{"formula": "Cu2AuSbS4", "sg": "Fmm2, orthorhombic", "xc": "PBEsol", "unit cell volume (32 atoms) [Å³]": 650.2}
{"formula": "Ag2CuK3C6", "sg": "C2/m, monoclinic", "xc": "PBEsol", "remark": "doubtful: it relaxed to a cell whose proportions differ from the given one's by over 8%", "conventional cell volume [Å³]": 551.0, "number of atoms in the cell": 24, "volume per atom [Å³]": 22.96}
{"formula": "GaZn8Ag12Pd12Sr12", "sg": "Pm-3m, cubic", "xc": "r2SCAN", "unit cell volume (Z = 1) [Å³]": 970.6, "volume per atom [Å³]": 21.57}
{"formula": "Pt3Fe13", "sg": "Amm2, orthorhombic", "xc": "r2SCAN", "conventional cell volume (Z = 2) [Å³]": 404.8, "volume per atom [Å³]": 12.65}
{"formula": "ZrHf2Y", "sg": "P-6m2, hexagonal", "xc": "PBEsol", "volume of the conventional unit cell [Å³]": 94.12, "number of atoms in the cell": 4, "volume per atom [Å³]": 23.53}
{"formula": "zinc blende cadmium telluride", "xc": "r2SCAN+rVV10", "unit cell volume [Å³]": 277.2, "number of formula units Z": 4}
{"formula": "ZnHgCd4S6", "sg": "P3m1, trigonal", "xc": "r2SCAN+SOC", "unit cell volume (Z = 1) [Å³]": 293.4, "volume per atom [Å³]": 24.45}
{"formula": "Pd2TiO6", "sg": "P-31m, trigonal", "xc": "mBEEF", "unit cell volume (Z = 1) [Å³]": 93.15, "volume per atom [Å³]": 10.35}
{"formula": "SnInPt4", "sg": "Amm2, orthorhombic", "xc": "r2SCAN", "volume of the conventional unit cell (Z = 2) [Å³]": 202.4}
{"formula": "La4Se3SAt4", "sg": "Cm", "xc": "HSE06+D3(BJ)", "volume of the unit cell (24 atoms) [Å³]": 865.5, "volume per atom [Å³]": 36.06}
{"formula": "PtIrW5Nb", "sg": "Pmm2, orthorhombic", "xc": "r2SCAN", "unit cell volume [Å³]": 127.3, "number of formula units Z": 1}
{"formula": "Pd8Te", "sg": "I4/mmm", "xc": "PBEsol", "unit cell volume (18 atoms) [Å³]": 273.2}
{"formula": "Mo4Te3", "sg": "C2/m, monoclinic", "xc": "r2SCAN+rVV10", "unit cell volume (84 atoms) [Å³]": 2022}
{"formula": "Ag4Au3", "sg": "Immm, orthorhombic", "xc": "r2SCAN", "cell volume V (14 atoms) [Å³]": 243.1, "volume per atom [Å³]": 17.36}
{"formula": "CSi3", "sg": "P3m1", "xc": "PBE", "cell volume V [Å³]": 59.63, "number of atoms in the cell": 4}
{"formula": "Ti2GaNi4Li5O12", "sg": "C2, monoclinic", "xc": "r2SCAN", "volume of the conventional unit cell [Å³]": 418.1, "number of atoms in the cell": 48}
{"formula": "Cu2AgRu3", "sg": "P4/mmm, tetragonal", "xc": "r2SCAN+SOC", "conventional cell volume [Å³]": 81.62, "number of formula units Z": 1, "volume per atom [Å³]": 13.60}
{"formula": "Li2V2Os2SnPb", "sg": "P-4m2", "xc": "HSE06", "unit cell volume [Å³]": 119.5, "number of formula units Z": 1}
{"formula": "TlCu2TaS4", "sg": "Ama2", "xc": "r2SCAN", "unit cell volume (Z = 4) [Å³]": 753.3}
{"formula": "ErCsSe4", "sg": "P4/nbm, tetragonal", "xc": "SevenNet-l3i5 (machine-learned potential)", "remark": "not the ground state", "volume of the conventional unit cell [Å³]": 361.8, "number of atoms in the cell": 12, "volume per atom [Å³]": 30.15}
{"formula": "MoSSe", "sg": "P63mc, hexagonal", "xc": "LDA", "unit cell volume (Z = 2) [Å³]": 108.9, "volume per atom [Å³]": 18.15}
{"formula": "D03 triiron aluminide", "xc": "PBE", "cell volume (16 atoms) [Å³]": 188.9}
{"formula": "ZnCdMg3S3Se2", "sg": "Cm, monoclinic", "xc": "PBEsol", "cell volume [Å³]": 471.0, "number of formula units Z": 2}
{"formula": "AuCsTe2", "sg": "P4/mbm, tetragonal", "xc": "r2SCAN+rVV10", "conventional cell volume [Å³]": 301.2, "number of atoms in the cell": 8}